Simulation summary

| compound | symmetry | system | method | remark | result |
|---|---|---|---|---|---|
| half-Heusler LiAlSi | - | - | r²SCAN shifted to the HSE06 gap | - | long-wavelength refractive index 3.56; high-frequency relative permittivity 12.7; real part of the complex refractive index at 589 nm 4.34; direct-transition absorption onset at α = 1 × 10⁴ cm⁻¹ 2.29 eV; calculated absorption threshold measured from the band-gap energy 1.81 eV; direct-transition absorption onset at α = 10 × 10⁴ cm⁻¹ 2.51 eV |
| Ba7Se5S | Cmcm | - | r²SCAN+rVV10 | - | μ_0M_s 0.024 T; degree of spin polarisation at the Fermi energy -6 % |
| Ba2Pd6GaB | R-3m | - | DFT (r2SCAN) | - | average imaginary part of the interband relative permittivity (800–2500 nm) 25 |
| CrP2O7 | P21 | - | Boltzmann equation in r²SCAN+U | - | coherence fraction κC/κL at room temperature (r2SCAN+U, BTE) 8.72 %; average frequency-normalised phonon broadening at room temperature from r2SCAN+U Boltzmann transport calculations 1.60 % |
| amorphous 40HfO2·15.5La2O3·31SrO·13.5Al2O3 | - | - | r²SCAN+rVV10 | a learned potential made the glass | average Z*(Al) 2.66 e; average Z*(Hf) 4.55 e; average Z*(La) 4.04 e; average Z*(O) -2.30 e; average Z*(Sr) 2.51 e |
| ZnNiCoF6 | P-31c | at 300 K | r²SCAN+U | - | median mean free path of heat-carrying phonons 25 nm; median group velocity of heat-carrying phonons 2.9 km s⁻¹; median heat-carrier lifetime 8.0 ps |
| 2L-TaS2 | - | - | r²SCAN+rVV10 | this method failed a lab check: work of separation | separation work 0.349 J m-2 |
| LiFe2F6 | P42nm | - | hybrid DFT (HSE06) | - | magnitude of the largest Fe magnetic moment within atomic spheres 4.11 μB; magnitude of the largest F magnetic moment within atomic spheres 0.11 μB |
| AuSn4InSb4 | P2 | -1.5% uniaxial strain along [001] | DFT-PBEsol | - | unit cell dimension a 6.614 angstrom; unit-cell edge length b 6.564 angstrom; lattice constant c 6.538 angstrom; density 8.036 g/cm3; mean nearest-neighbor separation 2.914 angstrom; shortest Sb–neighbor distance in the first coordination shell 2.905 angstrom |
| BaPtO3 | P63mc | - | DFT-PBEsol | - | εs 13.5 |
| Sn3SeS3 | Cmcm | - | r²SCAN+rVV10 | - | ωp 3.22 eV; rms electron group velocity at EF 5.13 ×10⁵ m/s; ρ0λ product 26.5 ×10⁻¹⁶ Ω m²; minimum plasma energy ħω_p 2.37 eV; largest principal plasma frequency 4.00 eV; product of resistivity and electron mean free path along the most favourable axis 17.6 ×10⁻¹⁶ Ω m² |
| Rh5GeB2 | Immm | - | DFT (r2SCAN) | - | N(EF) 0.50 per eV per atom |